With PET-OMAD-S (machine-learned potential), we obtain for β-cristobalite silicon dioxide in I-42d a unit cell volume (Z = 4) of 182.9 Å³.
With r2SCAN meta-GGA, we obtain for Sr2Cu2ThS5 in C2/m a unit-cell volume (Z = 2) of 449.2 Å³ and a volume per atom of 22.46 Å³.
Calculations on SnGe4Se5 in Immm with SevenNet-l3i5 (machine-learned potential) yield a unit cell volume of 479.2 Å³, a number of formula units Z of 2 and a volume per atom of 23.96 Å³.
With r2SCAN meta-GGA, we obtain for Ti3TaAl2N2 in P3m1 a volume of the conventional unit cell (Z = 1) of 105.9 Å³.
Calculations on Ta2W4Ga7B in C2 with PET-OMAD-S (machine-learned potential) yield a cell volume (28 atoms) of 411.2 Å³ and a volume per atom of 14.68 Å³.
With r2SCAN+U, we obtain for Fr2CeF6 in P-3m1 a unit-cell volume of 197.3 Å³, a number of formula units Z of 1 and a volume per atom of 21.92 Å³.
With GGA-PBEsol, we obtain for CsRb2MnO4 in I-42m a cell volume V (16 atoms) of 336.5 Å³ and a volume per atom of 21.03 Å³.
Calculations on TiMn2Co in F-43m with r2SCAN meta-GGA yield a unit cell volume of 214.7 Å³, a number of formula units Z of 4 and a volume per atom of 13.42 Å³.
Calculations on InGaAs2 in Aem2 with DFT-LDA yield a volume of the conventional unit cell of 793.7 Å³, a number of formula units Z of 8 and a volume per atom of 24.80 Å³.
With PET-OMat-S (machine-learned potential), we obtain for Ta2Nb2WSi5 in R-3m a conventional cell volume (hexagonal axes, Z = 3) of 507.8 Å³ and a volume per atom of 16.93 Å³.
With PET-OMat-S (machine-learned potential), we obtain for α-Sr2VO4 in I4/mmm a unit cell volume (14 atoms) of 193.9 Å³.
Calculations on Heusler UNi2In with GGA-PBEsol yield a unit-cell volume (16 atoms) of 259.7 Å³ and a volume per atom of 16.23 Å³.
With r2SCAN meta-GGA, we obtain for Ni4Cu2Si7 in C2/m a unit cell volume (Z = 2) of 339.0 Å³.
Calculations on PbSi9 in Imm2 with GFN1-xTB (tight binding) yield a conventional cell volume of 470.7 Å³ and a number of atoms in the cell of 20.
Calculations on VMnIrRh in Pmmm with r2SCAN+rVV10 (remark: doubtful) yield a unit cell volume of 53.68 Å³ and a number of formula units Z of 1.
With HSE06 hybrid DFT, we obtain for Sc4SiSe3 in Cmmm a volume of the unit cell (16 atoms) of 325.3 Å³.
Calculations on ScInGa2O6 in Imm2 with GGA-PBEsol yield a unit cell volume of 451.0 Å³ and a number of atoms in the cell of 40.
With GGA-PBEsol, we obtain for SnSi5 in I-4m2 a volume of the unit cell (Z = 2) of 265.6 Å³.
Calculations on Sc2NiSi3 in Amm2 with r2SCAN meta-GGA yield a unit-cell volume (Z = 2) of 192.7 Å³ and a volume per atom of 16.06 Å³.
With HSE06 hybrid DFT, we obtain for SrMg(CO3)2 in R-3 a unit cell volume (hexagonal axes, 30 atoms) of 346.8 Å³.
Calculations on Y2O2S (yttrium oxysulphide) in C2/c with r2SCAN meta-GGA yield a volume of the conventional unit cell of 340.0 Å³ and a number of atoms in the cell of 20.
With optB88-vdW, we obtain for CdY in Pm-3m a unit cell volume (2 atoms) of 52.30 Å³ and a volume per atom of 26.15 Å³.
Calculations on Ba2Pt3AgSn4 in P-4m2 with DFT-LDA yield a conventional cell volume (10 atoms) of 235.1 Å³ and a volume per atom of 23.51 Å³.
Calculations on HgBeZn2S2Se2 in P2 with AM05 yield a cell volume (8 atoms) of 167.3 Å³.